At the r2SCAN meta-GGA level, α-Zn2V2O7 (space group C2/c) shows a unit cell volume of 579.9 Å³, a number of atoms in the cell of 44 and a volume per atom of 13.18 Å³.
According to LAK, CsScSe2O6 (space group Pnma) has a cell volume (Z = 4) of 700.4 Å³.
At the r2SCAN meta-GGA level, NbTaBaO6 (space group Cm) shows a unit cell volume of 282.2 Å³, a number of formula units Z of 2 and a volume per atom of 15.68 Å³.
At the r2SCAN meta-GGA level, ZrVO7P (space group P213) shows a unit-cell volume (Z = 4) of 653.6 Å³.
At the OFR2 level, InPd5 (space group P2/m) shows a cell volume (6 atoms) of 91.86 Å³ and a volume per atom of 15.31 Å³.
According to MACE-MPA-0 (machine-learned potential), Cd2Mg2S2TeSe (space group Pm) has a volume of the unit cell of 226.9 Å³, a number of formula units Z of 1 and a volume per atom of 28.36 Å³.
According to HSE06+D3, diindium selenide (space group P-3m1) has a unit cell volume of 77.28 Å³, a number of formula units Z of 1 and a volume per atom of 25.76 Å³.
At the GGA-PBEsol level, SrBaFr2F6 (space group Fm-3m) shows a conventional cell volume of 936.3 Å³, a number of formula units Z of 4 and a volume per atom of 23.41 Å³.